Calculated properties

compound & space group & case & theory & result & expt. \\
\hline
Ca2PI & R-3m, #166 & 300 K & r²SCAN+rVV10 & lattice thermal conductivity 3.0 W/(m K); lattice contribution to thermal conductivity in the isotopically pure limit 3.0 W/(m K); phonon thermal conductivity κph in grains of size 100 nm 2.3 W/(m K); lattice contribution to the thermal diffusivity 2.3 mm²/s; CV/V 1.34 MJ/(m³ K); heat-capacity-weighted anharmonic linewidth (% of frequency) 1.9 & - \\
ordered Cs0.5Li0.5Cl & C2/c, #15 & 300 K & r²SCAN+rVV10 & lattice thermal conductivity 0.51 W/(m K); lattice contribution to thermal conductivity in the isotopically pure limit 0.52 W/(m K); phonon thermal conductivity κph in grains of size 100 nm 0.46 W/(m K); lattice contribution to the thermal diffusivity 0.39 mm²/s; CV/V 1.32 MJ/(m³ K); heat-capacity-weighted anharmonic linewidth (% of frequency) 7.5 & - \\
Sr2TiO3F2 & P4/nmm, #129 & 300 K & r2SCAN & lattice thermal conductivity along the a axis 4.3 W/(m K); lattice thermal conductivity κl in the b direction 4.3 W/(m K); lattice thermal conductivity κl in the c direction 1.5 W/(m K) & - \\
GdPS & Pnma, #62 & 600 K & r2SCAN & lattice thermal conductivity 3.1 W/(m K); lattice contribution to thermal conductivity in the isotopically pure limit 3.1 W/(m K); phonon thermal conductivity κph in grains of size 100 nm 2.4 W/(m K); lattice contribution to the thermal diffusivity 1.6 mm²/s; CV/V 1.96 MJ/(m³ K); heat-capacity-weighted anharmonic linewidth (% of frequency) 2.1 & - \\
La3YV4O16 & C222, #21 & 600 K & r2SCAN & lattice thermal conductivity 2.9 W/(m K); lattice contribution to thermal conductivity in the isotopically pure limit 2.9 W/(m K); phonon thermal conductivity κph in grains of size 100 nm 2.5 W/(m K); lattice contribution to the thermal diffusivity 1.1 mm²/s; CV/V 2.57 MJ/(m³ K); heat-capacity-weighted anharmonic linewidth (% of frequency) 5.4 & - \\
Sm2SnS5 & Pbam & at 600 K & r2SCAN & lattice thermal conductivity along the a axis 1.2 W/(m K); lattice thermal conductivity κl in the b direction 1.7 W/(m K); lattice thermal conductivity κl in the c direction 2.3 W/(m K) & - \\
Ca2ZnSbAs & P21/m & at 300 K & r²SCAN+rVV10 & lattice thermal conductivity along the a axis 1.7 W/(m K); lattice thermal conductivity κl in the b direction 3.4 W/(m K); lattice thermal conductivity κl in the c direction 1.2 W/(m K) & - \\
T2-MgAl2C2 & - & 300 K & r2SCAN & lattice thermal conductivity along the a axis 22 W/(m K); lattice thermal conductivity κl in the b direction 22 W/(m K); lattice thermal conductivity κl in the c direction 14 W/(m K) & - \\
Bi2Al4O9 & Pbam, #55 & 600 K & r2SCAN & lattice thermal conductivity along the a axis 3.8 W/(m K); lattice thermal conductivity κl in the b direction 4.4 W/(m K); lattice thermal conductivity κl in the c direction 4.7 W/(m K) & - \\
double perovskite Sr2CaWO6 & P21/c, #14 & 600 K & r2SCAN & lattice thermal conductivity along the a axis 1.6 W/(m K); lattice thermal conductivity κl in the b direction 1.5 W/(m K); lattice thermal conductivity κl in the c direction 1.6 W/(m K) & - \\
Cu2BeGeTe4 & I-4, #82 & 600 K & r²SCAN+rVV10 & lattice thermal conductivity along the a axis 5.7 W/(m K); lattice thermal conductivity κl in the b direction 5.7 W/(m K); lattice thermal conductivity κl in the c direction 5.3 W/(m K) & - \\
OI-hafnium dioxide & - & 300 K & r2SCAN & lattice thermal conductivity along the a axis 16 W/(m K); lattice thermal conductivity κl in the b direction 13 W/(m K); lattice thermal conductivity κl in the c direction 15 W/(m K) & HfO2 (phase not stated): thermal conductivity = 1.73 W/(m K) (ceramic, density 9.0 g/cm3), thermal conductivity = 1.14 W/(m K) (298 to 698 K) \\
Zn2GaV3O8 & R-3, #148 & 300 K & r²SCAN+U & lattice thermal conductivity 24 W/(m K); lattice contribution to thermal conductivity in the isotopically pure limit 24 W/(m K); phonon thermal conductivity κph in grains of size 100 nm 9.7 W/(m K); lattice contribution to the thermal diffusivity 8.0 mm²/s; CV/V 2.95 MJ/(m³ K); heat-capacity-weighted anharmonic linewidth (% of frequency) 1.1 & - \\
VSe3 & P21/m, #11 & 600 K & r²SCAN+rVV10 & lattice thermal conductivity 1.7 W/(m K); lattice contribution to thermal conductivity in the isotopically pure limit 1.7 W/(m K); phonon thermal conductivity κph in grains of size 100 nm 1.4 W/(m K); lattice contribution to the thermal diffusivity 0.89 mm²/s; CV/V 1.87 MJ/(m³ K); heat-capacity-weighted anharmonic linewidth (% of frequency) 4.5 & - \\
Ba2ZnSc(BO3)3 & P-1, #2 & 300 K & r2SCAN & lattice thermal conductivity along the a axis 2.1 W/(m K); lattice thermal conductivity κl in the b direction 2.4 W/(m K); lattice thermal conductivity κl in the c direction 2.5 W/(m K) & - \\
bismuth selenide chloride & Pnma, #62 & 300 K & r²SCAN+rVV10 & lattice thermal conductivity along the a axis 0.79 W/(m K); lattice thermal conductivity κl in the b direction 2.4 W/(m K); lattice thermal conductivity κl in the c direction 0.62 W/(m K) & - \\